DFT results

Formula & Functional & Remark & Result \\
\hline
Pnma GdScO3(110) on R-3m B6O(01-12) & r2SCAN+rVV10 & - & work of separation W_sep 2.67 J m-2; shortest film–substrate distance 1.44 Å; interfacial dipole shift -2.90 eV \\
cubic ZnSe (110)/rhombohedral KHoS2 (10-14) stack & r2SCAN+rVV10 & - & work of separation W_sep 0.540 J m-2; shortest film–substrate distance 2.39 Å; interfacial dipole shift 1.28 eV \\
cubic NaCl (100)/double perovskite Ca3WO6 (001) stack & r2SCAN+rVV10 & - & work of separation W_sep 0.972 J m-2; shortest film–substrate distance 2.25 Å; interfacial dipole shift 0.517 eV \\
R-3m KLaS2(10-14) on C2/m As2Te3(001) & r2SCAN+rVV10 & - & work of separation W_sep 0.34 J m-2; shortest film–substrate distance 2.37 Å; interfacial dipole shift -0.71 eV \\
fcc Pt (111)/cubic NiAl (110) stack, fit 2 & r2SCAN+rVV10 & - & work of separation W_sep 4.38 J m-2; shortest film–substrate distance 2.37 Å; Φ(film) − Φ(substrate) 0.874 eV \\
Fm-3m Au(100) on Fm-3m MgSe(100) & r2SCAN+rVV10 & this method failed a lab check: work of separation & work of separation W_sep 0.878 J m-2 \\
Pd (111) in contact with KCl (001) & r2SCAN+rVV10 & this method failed a lab check: a work of adhesion's change between two substrates & work of separation W_sep 0.550 J m-2; W_adh (upper limit 2 × metal surface energy) 0.551 J m-2; equilibrium contact angle 135 deg \\
defect chalcopyrite ZnAl2Se4 (100)/hexagonal InN (10-10) stack & r2SCAN+rVV10 & - & work of separation W_sep 0.77 J m-2; shortest film–substrate distance 1.87 Å; interfacial dipole shift 1.16 eV \\
tetragonal ZrO2 (001)/triclinic Ca2V2O7 (101) stack & r2SCAN+rVV10 & - & work of separation W_sep 0.870 J m-2; shortest film–substrate distance 2.10 Å; interfacial dipole shift 1.82 eV \\
sulvanite-type Cu3VSe4 (110)/cubic ZnS (110) stack & r2SCAN+rVV10 & - & work of separation W_sep 0.790 J m-2; shortest film–substrate distance 2.19 Å; interfacial dipole shift -0.259 eV \\
tetragonal Tb2O2Te (103)/rhombohedral GeTe (11-20) stack & r2SCAN+rVV10 & - & work of separation W_sep 0.701 J m-2; shortest film–substrate distance 1.93 Å; interfacial dipole shift -0.792 eV \\
tetragonal Zr2Ni (101)/marcasite-type NiSb2 (010) stack & r2SCAN+rVV10 & - & work of separation W_sep 3.00 J m-2; shortest film–substrate distance 2.52 Å; Φ(film) − Φ(substrate) -1.11 eV \\
tetragonal MgF2 (110)/rhombohedral RbTmO2 (0001) stack & r2SCAN+rVV10 & - & work of separation W_sep 0.17 J m-2; shortest film–substrate distance 3.44 Å; interfacial dipole shift 1.13 eV \\
trigonal TiSe2 (0001)/cubic CdS (100) stack, fit 2 & r2SCAN+rVV10 & this method failed a lab check: work of separation & work of separation W_sep 0.333 J m-2 \\
I-42d AgAlSe2(101) on P63/mmc InGaO3(11-20) & r2SCAN+rVV10 & - & work of separation W_sep 1.38 J m-2; shortest film–substrate distance 1.69 Å; interfacial dipole shift 1.29 eV \\
tetragonal Na2HgO2 (001)/orthorhombic GaO2H (100) stack & r2SCAN+rVV10 & - & work of separation W_sep 0.488 J m-2; shortest film–substrate distance 0.997 Å; interfacial dipole shift -1.76 eV \\